Au2RuMoO6 (#2) / r²SCAN+U / cell volume V (Z = 4): 516.0 Å³